Formula, Symmetry, Functional, Minimum direct band gap (evGW0) [eV]
Cs2SiS3, "C2/m, #12", evGW0 from r2SCAN, 5.54